Task: estimate the PET-OMAD-S+D3(BJ) (machine-learned potential) result for tetragonal GeO2 in I4_1/amd.
Answer: conventional cell volume (12 atoms) 124.2 Å³ and volume per atom 10.35 Å³

Q: What does r2SCAN meta-GGA give for rhombohedral Cd3Hg5Se4Te4 in R3m?
A: The conventional cell volume (hexagonal axes) is 1555 Å³ and the number of atoms in the cell is 48.

Q: What does r2SCAN meta-GGA give for Li3Zn2PN4 in I-42m?
A: The conventional cell volume (20 atoms) is 189.0 Å³.

Q: What does r2SCAN-L give for cubic AgZrRuRh in F-43m?
A: The conventional cell volume is 264.7 Å³ and the number of atoms in the cell is 16.

Q: What does r2SCAN meta-GGA give for Ba2YPaO6 in Fm-3m?
A: The conventional cell volume is 681.1 Å³ and the number of atoms in the cell is 40.

Q: What does PET-OMAD-S (machine-learned potential) give for orthorhombic ScZr2AgCu2Al3 in Amm2?
A: The conventional cell volume is 305.5 Å³ and the number of formula units Z is 2.

Task: estimate the HSE12s result for orthorhombic Ti2V2C3N in Cmmm.
Answer: conventional cell volume 146.7 Å³ and number of atoms in the cell 16

Q: What does DFT (PBEsol) give for trigonal Ga2Al4PAs5 in P3m1?
A: The conventional cell volume (Z = 1) is 269.0 Å³.

Task: estimate the revPBE result for cubic AgCNi3 in Pm-3m.
Answer: conventional cell volume 58.06 Å³, number of formula units Z 1 and volume per atom 11.61 Å³

Task: estimate the DFT (PBEsol) result for orthorhombic Ag2CuSn in Pmm2.
Answer: conventional cell volume 134.5 Å³ and number of formula units Z 2

Q: What does HSE06 hybrid DFT give for monoclinic Mg2AgZn2Hg in C2/m?
A: The conventional cell volume (12 atoms) is 223.5 Å³ and the volume per atom is 18.63 Å³.

Task: estimate the PET-MAD-S 1.6 (machine-learned potential) result for Sn3HgPb2S6 in P-31m.
Answer: conventional cell volume 300.2 Å³ and number of atoms in the cell 12

Q: What does revPBE give for rock-salt NbC?
A: The conventional cell volume (8 atoms) is 90.61 Å³ and the volume per atom is 11.33 Å³.

Q: What does r2SCAN meta-GGA give for LiSbSi2O6 in C2/c?
A: The conventional cell volume is 508.4 Å³ and the number of formula units Z is 4.

Q: What does SevenNet-l3i5+D3(BJ) (machine-learned potential) give for rhombohedral SiSbS3 in R-3?
A: The conventional cell volume (hexagonal axes, Z = 6) is 662.5 Å³.

Q: What does BEEF-vdW give for Rh3IrAl4 in P4/mmm?
A: The conventional cell volume is 109.3 Å³ and the number of formula units Z is 1.

Task: estimate the r2SCAN meta-GGA result for TlI in Fm-3m.
Answer: conventional cell volume 350.6 Å³ and number of atoms in the cell 8

Task: estimate the r2SCAN+rVV10 result for hexagonal La5TiBi3 in P6_3/mcm.
Answer: conventional cell volume (Z = 2) 568.4 Å³ and volume per atom 31.58 Å³

Task: estimate the r2SCAN+U result for orthorhombic CdNi4Mn7F24 in Cmm2.
Answer: conventional cell volume 911.5 Å³ and number of formula units Z 2

Task: estimate the GFN1-xTB (tight binding) result for rhombohedral C in R-3m.
Answer: conventional cell volume (hexagonal axes) 104.3 Å³ and number of atoms in the cell 12

Task: estimate the r2SCAN+rVV10 result for rhombohedral La6UO12 in R-3.
Answer: conventional cell volume (hexagonal axes) 941.1 Å³ and number of formula units Z 3

Q: What does DFT-LDA give for Lu3SnC in Pm-3m?
A: The conventional cell volume is 99.24 Å³, the number of atoms in the cell is 5 and the volume per atom is 19.85 Å³.

Task: estimate the MACE-MPA-0 (machine-learned potential) result for hexagonal Sr3Ni in P6_322.
Answer: conventional cell volume 330.3 Å³ and number of formula units Z 2

Q: What does r2SCAN+U+rVV10 give for FeSb2C6O6F12 in P4/mnc?
A: The conventional cell volume (54 atoms) is 767.3 Å³.

Q: What does PBE0 give for orthorhombic Ba4TeSeH4 in Cmmm?
A: The conventional cell volume (20 atoms) is 511.6 Å³.

Q: What does DFT (PBEsol) give for tetragonal Y2Pt4ZnAl3 in P-4m2?
A: The conventional cell volume is 178.5 Å³ and the number of atoms in the cell is 10.

Task: estimate the PET-OMat-S+D3(BJ) (machine-learned potential) result for Al2PAs in P3m1.
Answer: conventional cell volume 257.6 Å³ and number of atoms in the cell 12

Q: What does r2SCAN meta-GGA give for Be2PdS3 in P-4m2?
A: The conventional cell volume (Z = 4) is 380.9 Å³.

Q: What does HSE06 hybrid DFT give for ZnIn2SnN4 in Pmn21?
A: The conventional cell volume is 231.0 Å³ and the number of formula units Z is 2.

Task: estimate the HSE06 hybrid DFT result for Ti2HfMoC4 in C2/m.
Answer: conventional cell volume (Z = 2) 168.8 Å³ and volume per atom 10.55 Å³

Q: What does DFT (PBEsol) give for α-Ta?
A: The conventional cell volume is 35.38 Å³ and the number of atoms in the cell is 2.

Task: estimate the DFT (PBE) result for cubic InP in F-43m.
Answer: conventional cell volume (Z = 4) 211.5 Å³